Computed values

## tetragonal Ti5Zn2Ga [I4/mmm, #139]
r2SCAN results
C11: 167 GPa
C12: 93.8 GPa
C13: 88.8 GPa
C33: 159 GPa
C44: 99.7 GPa
C66: 86.2 GPa

## triclinic C5H12MgN2O9 [P-1, #2]
r2SCAN+rVV10 results
energy above the ground-state hull: 76 meV/atom
cohesion energy: 4.58 eV atom⁻¹
crystal density: 1.79 g/cm3

## rhombohedral NaHCl2 [R-3m, #166]
r2SCAN results
me*: 0.46 m_e

## monoclinic Na2NbO2(AsO4) [C2/c, #15], (001) slab, outermost layer half a layer of O, subsurface O, NaOAs, Nb, 2 O, O, 2 Na, O, 2 O, Nb, NaOAs, O, 2 O and O, from the bulk band edges
r2SCAN results
E_vac − E_CBM: 4.01 eV

## Mn3FeCo4 [I4/mmm]
PBEsol+DMFT results
largest long-lived d-shell local moment in the paramagnetic state: 1.531 Bohr magnetons
largest instantaneous d-shell moment m_inst: 2.500 Bohr magnetons
m*/m_band: 2.571

## cubic Ru7Co [Fm-3m, #225]
HISS results
calculated band-gap energy: 0.00 eV

## monoclinic TlInGaBr3 [P2_1/m, #11]
r2SCAN+rVV10 results
Ga-site Vzz: 2.59 ×10²¹ V/m²
EFG asymmetry parameter η at the Ga site: 0.88
unsigned quadrupole coupling constant (QCC) of Ga: 10.7 MHz
frequency of the uppermost Ga NQR line: 6.01 MHz

## rhombohedral NaSr3Mg8 [R3m, #160]
r2SCAN results
mean Na Bader volume: 12.0 Å3
mean Sr Bader volume: 24.8 Å3
mean Mg Bader volume: 35.1 Å3

## Sr2CuAg3 [Fmmm]
r2SCAN results
color coordinate L*: 83
redness (a*): -4
b* coordinate in CIELAB colour space: 5
C*ab: 6

## trigonal CeMnI6 [P-31m, #162]
r2SCAN+U+rVV10 results
formation energy from the elements: -1.09 eV atom⁻¹

## hexagonal LaGdH2Cl4 [P-6m2, #187]
r2SCAN+rVV10 results
paramagnetic Curie–Weiss temperature: -19 K

## Mn12Ge5 [I4/m]
r2SCAN results
maximum local moment m_max: 3.85 Bohr magnetons
magnetic polarization J: 0.65 T
absolute DOS spin polarization at EF: 62 %
E(lowest non-FM order) − E(FM): -79 meV per magnetic atom